Simulation summary

| formula | symmetry | method | result |
|---|---|---|---|
| AlSbSe4 | C2/m | r2SCAN+rVV10 | product of resistivity and electron mean free path along the least favourable axis 71.0 ×10⁻¹⁶ Ω m² |
| YbPd | #62 | r²SCAN | product of resistivity and electron mean free path along the least favourable axis 29.8 ×10⁻¹⁶ Ω m² |
| Sr₄CaMg₂ | #166 | r²SCAN | product of resistivity and electron mean free path along the least favourable axis 30.6 ×10⁻¹⁶ Ω m² |
| CePa₈ | #139 | r²SCAN | product of resistivity and electron mean free path along the least favourable axis 5.62 ×10⁻¹⁶ Ω m² |
| YNi₂Ge | #62 | r²SCAN | product of resistivity and electron mean free path along the least favourable axis 49.8 ×10⁻¹⁶ Ω m² |
| La₄Bi₂PSe | #10 | r2SCAN+rVV10 | product of resistivity and electron mean free path along the least favourable axis 34.4 ×10⁻¹⁶ Ω m² |
| ScNb2Si2 | P4/mbm | r²SCAN | product of resistivity and electron mean free path along the least favourable axis 61.5 ×10⁻¹⁶ Ω m² |
| FeCrIrO₆ | #163 | r2SCAN+U | product of resistivity and electron mean free path along the least favourable axis 235 ×10⁻¹⁶ Ω m²; transport spin polarization 100 % |
| Sr₃Ag₇Sb₄ | #12 | r²SCAN | product of resistivity and electron mean free path along the least favourable axis 171 ×10⁻¹⁶ Ω m² |
| Ba₂Zn₄GeSi₃ | #115 | r²SCAN | product of resistivity and electron mean free path along the least favourable axis 79.2 ×10⁻¹⁶ Ω m² |
| FeZnGe₄ | #140 | r²SCAN | product of resistivity and electron mean free path along the least favourable axis 74.0 ×10⁻¹⁶ Ω m² |
| Ti₅Rh₂In₄ | #55 | r²SCAN | product of resistivity and electron mean free path along the least favourable axis 48.3 ×10⁻¹⁶ Ω m² |